Calculated properties

crystal & method & remark & result \\
\hline
face-centered cubic Pd (111) on top of body-centered cubic Ta (110) & r2SCAN+rVV10 & - & work of interfacial separation 5.53 J/m^2; shortest interatomic distance across the interface 2.46 angstrom; V_CPD 0.41 eV \\
Fm-3m VN(100) on I41md TaAs(103) & r2SCAN+rVV10 & - & work of interfacial separation 1.07 J/m^2; shortest interatomic distance across the interface 2.19 angstrom; V_CPD -1.10 eV \\
hexagonal SrCuAs (10-12) on top of hexagonal WSe2 (0001), fit 2 & r2SCAN+rVV10 & - & work of interfacial separation 0.493 J/m^2; shortest interatomic distance across the interface 2.86 angstrom; dipole potential step across the interface -0.637 eV \\
3C-Ag (110) on top of orthorhombic Ba2ZnAs2 (110), fit 2 & r2SCAN+rVV10 & this method failed a lab check: work of separation & work of interfacial separation 1.21 J/m^2 \\
2L-TaSe3 & r2SCAN+rVV10 & this method failed a lab check: work of separation & interlayer separation energy 0.38 J/m^2 \\
orthorhombic Ca2Si (011) on top of cuprite Cu2O (110) & r2SCAN+rVV10 & - & work of interfacial separation 3.02 J/m^2; shortest interatomic distance across the interface 2.24 angstrom; dipole potential step across the interface -1.42 eV \\
I-42d CuAlTe2(110) on Fm-3m PbSe(110) & r2SCAN+rVV10 & - & work of interfacial separation 0.89 J/m^2; shortest interatomic distance across the interface 2.38 angstrom; dipole potential step across the interface 0.75 eV \\
P4/nmm BaHI(001) on Fm-3m GeTe(100) & r2SCAN+rVV10 & - & work of interfacial separation 0.23 J/m^2; shortest interatomic distance across the interface 3.52 angstrom; dipole potential step across the interface -0.14 eV \\
Pt3Sn (111)/N-terminated MoN (11−20) interface & r2SCAN+rVV10 & - & work of separation (WoS) 1.39 J/m^2; work of adhesion Wad (at most 2γ_metal) 1.39 J/m^2; contact angle 101 degrees; equilibrium interface separation deq 1.85 angstrom \\
tetragonal MgSiAs2 (001) on top of cubic ZnSe (100), fit 2 & r2SCAN+rVV10 & - & work of separation (WoS) 2.14 J/m^2; shortest interatomic distance across the interface 2.38 angstrom; potential energy step across the interfacial dipole layer -1.22 eV \\
tetragonal PbClF (001) on top of orthorhombic Sr3Sn2O7 (100) & r2SCAN+rVV10 & - & work of interfacial separation 0.566 J/m^2; shortest interatomic distance across the interface 2.89 angstrom; dipole potential step across the interface 1.20 eV \\
Ce(111) on LiCl(110) (rock salt structure) & r2SCAN+rVV10 & this method failed a lab check: a work of adhesion's change between two substrates & work of separation (WoS) 0.67 J/m^2; work of adhesion Wad (at most 2γ_metal) 0.67 J/m^2; contact angle 122 degrees \\
trigonal AgScSe2 (0001) on top of cubic BAs (111)B & r2SCAN+rVV10 & - & work of interfacial separation 1.02 J/m^2; shortest interatomic distance across the interface 1.95 angstrom; dipole potential step across the interface -1.36 eV \\
P6/mmm NbAu2(10-10) on P3121 Te(10-10) & r2SCAN+rVV10 & this method failed a lab check: work of separation & work of interfacial separation 2.71 J/m^2 \\
R-3m LaCuO2(01-12) on Pnma BaCu2S2(001) & r2SCAN+rVV10 & - & work of interfacial separation 1.03 J/m^2; shortest interatomic distance across the interface 1.86 angstrom; dipole potential step across the interface -1.52 eV \\
P2/c Lu2WO6(001) on Fm-3m ZrO2(110) & r2SCAN+rVV10 & - & work of interfacial separation 3.16 J/m^2; shortest interatomic distance across the interface 1.87 angstrom; dipole potential step across the interface 1.21 eV \\